Computed values

Fe2IrB (Cmcm) | r²SCAN | hull distance 50 meV atom⁻¹ | cohesive energy (E_coh) 5.85 eV atom⁻¹ | Fermi-level density of states 0.45 per eV per atom | bare linear specific-heat coefficient γ_b 4.24 mJ/(mol K²) | density 12.15 g/cm3 | SOC-corrected formation energy -0.181 eV atom⁻¹
epsilon-NbN (P63/mmc) | r²SCAN | hull distance 246 meV atom⁻¹ | cohesive energy (E_coh) 6.70 eV atom⁻¹ | Fermi-level density of states 0.65 per eV per atom | bare linear specific-heat coefficient γ_b 3.06 mJ/(mol K²) | density 8.17 g/cm3 [measured: NbN (NaCl type, Fm-3m): cohesive energy 7.49 eV per atom; NbN (phase not stated): Sommerfeld coefficient 2.6 mJ/(mol K²) (low-temperature specific heat); NbN (δ, cubic, B1 (rock-salt), Fm-3m): density 8.47 g/cm³ (calculated from X-ray lattice constants)]
(100)-oriented PdV surface (Pnma), slab thickness = 4.6 Å | PBEsol+DMFT | γ 5.648 mJ/(mol K²)
Zr3SiO8 (I-42m) | r2SCAN, harmonic, at constant volume | harmonic heat capacity C_V at 298 K (r2SCAN) 211 J/(mol K)
Ga5P3Te2S (Pmm2) | r²SCAN | S_vib(50 K) 41 J/(mol K) | S_vib(100 K) 117 J/(mol K) | S_vib(200 K) 248 J/(mol K) | S_vib(298 K) 342 J/(mol K) | S_vib(600 K) 524 J/(mol K) | S_vib(1000 K) 662 J/(mol K)
ordered Ta0.4Nb0.6 (Fmmm) | r²SCAN | hull distance 3 meV atom⁻¹ | cohesive energy (E_coh) 7.04 eV atom⁻¹ | Fermi-level density of states 1.34 per eV per atom | bare linear specific-heat coefficient γ_b 3.17 mJ/(mol K²) | density 11.79 g/cm3 | SOC-corrected formation energy -0.004 eV atom⁻¹ [measured: Ta0.4Nb0.6 (alloy, Im-3m): Sommerfeld coefficient 6.7 mJ/(mol K²)]
RhTa5 (P4/mmm) | r²SCAN | hull distance 41 meV atom⁻¹ | cohesive energy (E_coh) 7.74 eV atom⁻¹ | Fermi-level density of states 0.76 per eV per atom | bare linear specific-heat coefficient γ_b 10.74 mJ/(mol K²) | density 16.16 g/cm3 | SOC-corrected formation energy -0.211 eV atom⁻¹
ScCu2Rb2S4 (C2/m) | r²SCAN | hull distance 4 meV atom⁻¹ | cohesive energy (E_coh) 4.06 eV atom⁻¹ | Fermi-level density of states 0.33 per eV per atom | bare linear specific-heat coefficient γ_b 7.02 mJ/(mol K²) | density 3.96 g/cm3
Mn2Fe21B6 (Fm-3m) | r²SCAN | S_vib(50 K) 32 J/(mol K) | S_vib(100 K) 157 J/(mol K) | S_vib(200 K) 444 J/(mol K) | S_vib(298 K) 670 J/(mol K) | S_vib(600 K) 1128 J/(mol K) | S_vib(1000 K) 1488 J/(mol K)
ZnAg2SiSe2S2 (C2) | r2SCAN, harmonic, at constant volume | harmonic heat capacity C_V at 298 K (r2SCAN) 182.4 J/(mol K)
FeInB2O6 (R-3) | r2SCAN+U | S_vib(50 K) 5 J/(mol K) | S_vib(100 K) 27 J/(mol K) | S_vib(200 K) 86 J/(mol K) | S_vib(298 K) 141 J/(mol K) | S_vib(600 K) 271 J/(mol K) | S_vib(1000 K) 385 J/(mol K)
SrC2 (R-3m) | r2SCAN, harmonic | upper edge divided by lower edge of the lowest-frequency gap in the r2SCAN phonon spectrum (set to 1 without a gap) 5.43 | zero-point energy (r2SCAN) 71.6 meV atom⁻¹ | vibrational entropy S_vib at 298 K (r2SCAN) 82.2 J/(mol K)